DFT results

## rhombohedral ScNa₂O₆I (R3̄)
SOGGA results
unit cell volume (hexagonal axes): 349.8 Å³
number of atoms in the cell: 30

## Cu2GaBSe4 (I-4)
DFT-HSE06 results
unit cell volume (16 atoms): 312.2 Å³
volume per atom: 19.52 Å³

## trigonal GaB₂Al₃N₆ (P31m)
DFT-PBE results
unit cell volume: 109.1 Å³
number of formula units Z: 1

## Rb3EuO3 (C2/m)
DFT-r2SCAN results
unit cell volume: 677.6 Å³
number of formula units Z: 4

## triclinic Mo₂Ca₄K₄S₉ (P1̄)
DFT-r2SCAN results
unit cell volume: 491.2 Å³
number of formula units Z: 1
volume per atom: 25.85 Å³

## Nb2VW (Fm-3m)
DFT-r2SCAN results
unit cell volume: 261.3 Å³
number of atoms in the cell: 16

## monoclinic Ni₃PdGe₄ (Pm)
DFT-PBEsol results
unit cell volume (8 atoms): 110.6 Å³

## trigonal AlAgSe₂ (P3m1)
DFT-HSE06 results
unit cell volume (4 atoms): 85.88 Å³

## Ta3V2 (Fmmm)
DFT-r2SCAN results
unit cell volume: 323.7 Å³
number of formula units Z: 4

## cubic ZnReTaSc (F4̄3m)
MACE-MPA-0 (machine-learned potential) results
unit cell volume: 261.8 Å³
number of atoms in the cell: 16

## orthorhombic InTi₃O (Cmcm)
MACE-MPA-0 (machine-learned potential) results
unit cell volume: 296.4 Å³
number of formula units Z: 4
volume per atom: 14.82 Å³

## trigonal ordered Cd₀.₂₅Hg₀.₇₅S (P3m1)
PET-OMat-S (machine-learned potential) results
unit cell volume: 214.2 Å³
number of atoms in the cell: 8

## rocksalt NaI
MACE-MPA-0 (machine-learned potential) results
unit cell volume: 279.0 Å³
number of formula units Z: 4
volume per atom: 34.88 Å³

## As3P (R3m)
DFT-r2SCAN results
unit cell volume (hexagonal axes, Z = 3): 275.0 Å³

## VCoP (Pnma)
DFT-r2SCAN results
unit cell volume: 136.6 Å³
number of formula units Z: 4

## ψ-In₂Au₃
SG4 results
unit cell volume: 102.7 Å³
number of atoms in the cell: 5